{"compound": "ordered Al₀.₅Sc₀.₂₅In₀.₂₅N", "space_group": "P2/m, monoclinic", "method": "GGA-PBEsol", "unit cell volume (8 atoms) [Å³]": 80.67}
{"compound": "CuInSn", "space_group": "P4/nmm", "method": "GGA-PBEsol", "unit cell volume [Å³]": 126.4, "number of atoms in the cell": 6, "volume per atom [Å³]": 21.07}
{"compound": "ordered In₀.₅Ga₀.₅S₀.₅Te₀.₂₅Se₀.₂₅", "space_group": "Pm, monoclinic", "method": "GGA-PBEsol", "unit cell volume [Å³]": 194.3, "number of atoms in the cell": 8, "volume per atom [Å³]": 24.28}
{"compound": "cesium mercury indium selenide CsHg₂InSe₄", "space_group": "I222, orthorhombic", "method": "PET-MAD-S 1.6+D3(BJ) (machine-learned potential)", "unit cell volume (16 atoms) [Å³]": 535.5}
{"compound": "orthorhombic perovskite ScTbO₃", "method": "PBE+D3", "unit cell volume [Å³]": 246.4, "number of atoms in the cell": 20}
{"compound": "copper mercury tin telluride Cu₂HgSnTe₄", "space_group": "Fmm2, orthorhombic", "method": "SG4", "unit cell volume [Å³]": 941.1, "number of atoms in the cell": 32}
{"compound": "Mg5Al2", "space_group": "Ibam", "method": "r²SCAN", "unit cell volume (28 atoms) [Å³]": 593.6}
{"compound": "nickel chromium oxide Ni₈Cr₂O₁₁", "space_group": "P1̄, triclinic", "method": "r2SCAN+U", "unit cell volume [Å³]": 399.4, "number of atoms in the cell": 42, "volume per atom [Å³]": 9.510}
{"compound": "Co7Al", "space_group": "Im-3m", "method": "r²SCAN", "unit cell volume (16 atoms) [Å³]": 179.5}
{"compound": "YKSiS₄", "space_group": "P2₁, monoclinic", "method": "r²SCAN", "unit cell volume (14 atoms) [Å³]": 347.8}
{"compound": "nickel indium carbide Ni₃InC", "space_group": "Cmcm, orthorhombic", "method": "r²SCAN", "unit cell volume (Z = 4) [Å³]": 241.4, "volume per atom [Å³]": 12.07}
{"compound": "hexagonal ZrO", "method": "OFR2", "unit cell volume (Z = 3) [Å³]": 76.26}
{"compound": "Th2SnTe", "space_group": "Fm-3m", "method": "r2SCAN+rVV10", "unit cell volume (16 atoms) [Å³]": 462.1, "volume per atom [Å³]": 28.88}
{"compound": "lanthanum copper antimonide La₄Cu₅Sb₈", "space_group": "P4mm, tetragonal", "method": "r²SCAN", "unit cell volume [Å³]": 411.9, "number of atoms in the cell": 17}
{"compound": "K2NiF4-type SnSr₂O₄", "space_group": "I4/mmm, tetragonal", "method": "HSE", "unit cell volume (Z = 2) [Å³]": 207.9}
{"compound": "rubidium gold chloride Rb₃AuCl₂", "space_group": "I4/mmm, tetragonal", "method": "AM05", "unit cell volume (Z = 2) [Å³]": 468.4}
{"compound": "Ti-Pd-Al compound TiPd₈Al₂", "space_group": "C2/m, monoclinic", "method": "r²SCAN", "unit cell volume [Å³]": 322.7, "number of atoms in the cell": 22}
{"compound": "ordered GaTeCl₀.₅Br₀.₅", "space_group": "Cm, monoclinic", "method": "r2SCAN+rVV10+SOC", "unit cell volume [Å³]": 380.5, "number of atoms in the cell": 12}
{"compound": "strontium titanium oxide SrTiO₃", "space_group": "Ima2, orthorhombic", "method": "r²SCAN", "unit cell volume [Å³]": 239.0, "number of atoms in the cell": 20}
{"compound": "Pt-Au-Cu compound PtAu₄Cu₃", "space_group": "Pmmm, orthorhombic", "method": "HSE", "unit cell volume (Z = 1) [Å³]": 122.2}
{"compound": "Li2ZnSnSe4", "space_group": "Pc", "method": "vdW-DF3-opt2", "unit cell volume [Å³]": 395.4, "number of formula units Z": 2}
{"compound": "Sc-Ni-Ru compound ScNiRu", "space_group": "Imma, orthorhombic", "method": "r²SCAN", "unit cell volume [Å³]": 177.6, "number of atoms in the cell": 12, "volume per atom [Å³]": 14.80}
{"compound": "TlSbO₃", "space_group": "P3̄1m, trigonal", "method": "r2SCAN+rVV10", "unit cell volume (10 atoms) [Å³]": 228.1, "volume per atom [Å³]": 22.81}
{"compound": "vanadium gallium carbide V₃GaC", "space_group": "Cmcm, orthorhombic", "method": "GGA-PBEsol", "unit cell volume (20 atoms) [Å³]": 236.1, "volume per atom [Å³]": 11.80}